Compound & Space group & System & Method & Remark & Result \\
\hline
Ca3Ag2Al7 & R-3m, #166 & - & r2SCAN & - & density of states within about 0.4 eV of the Fermi level 0.363 states/eV per atom \\
In5GaAs2Sb4 & Pm, #6 & -0.5% [010] uniaxial strain & PBEsol & doubtful & density of states within about 0.4 eV of the Fermi level 0.460 states/eV per atom \\
PdCuZnAl & P4mm, #99 & - & vdW-DF3-opt2 & - & density of states within about 0.4 eV of the Fermi level 0.271 states/eV per atom \\
Zr2Ti6Si7Ge & Cm & neutral Si vacancy (site 2 of 5), 32-atom cell & HSE06 & - & density of states within about 0.4 eV of the Fermi level 0.392 states/eV per atom \\
TiMoGeC3 & P3m1 & - & LAK & - & density of states within about 0.4 eV of the Fermi level 0.156 states/eV per atom \\
Ti3Rh4Au & R-3m & neutral Au vacancy, 32-atom cell & r2SCAN+SOC & - & density of states within about 0.4 eV of the Fermi level 0.686 states/eV per atom \\
Sn3Si5C6Ge2 & P3m1 & +1.6% biaxial strain in the (0001) plane, other dimensions held & TM & - & density of states within about 0.4 eV of the Fermi level 0.123 states/eV per atom \\
NbWB4 & R-3m, #166 & superlattice period 2 + 2 & WC & - & density of states within about 0.4 eV of the Fermi level 0.259 states/eV per atom \\
CoPt3Ni2Cu2Al8 & I4mm & - & r2SCAN & - & density of states within about 0.4 eV of the Fermi level 0.273 states/eV per atom; spin polarisation near the Fermi level 1.42 %; largest spin moment on one atom 1.338 μB; energy of mixing from Co2NiCuAl4 and Pt2NiCuAl4 in the P4mm structure -16.87 meV/atom \\
Rh3PtGa2 & P2/m, #10 & neutral O_i, simulation box of 24 atoms & SCAN & - & density of states within about 0.4 eV of the Fermi level 0.630 states/eV per atom \\
Zr5S2Se6Te2 & P3m1 & - & HSE06 & - & density of states within about 0.4 eV of the Fermi level 0.155 states/eV per atom \\
LaEuPd6Au4 & Immm, #71 & - & HSE06 & - & density of states within about 0.4 eV of the Fermi level 0.303 states/eV per atom; spin polarisation near the Fermi level 10.96 %; largest spin moment on one atom 6.952 μB \\